Calculated properties

Compound, Symmetry, Case, Theory, κ_L along a in a single 100 nm grain [W/(m·K)], b-axis κ_ph within one 100 nm crystallite [W/(m·K)], Intragrain lattice thermal conductivity along c for a grain size of 100 nm [W/(m·K)]
Y3AgSiS7, P63, at 600 K, r2SCAN, 0.71, 0.71, 1.3
KLa2TaO6, No. 12, T/K = 600, r2SCAN, 1.9, 2.1, 1.5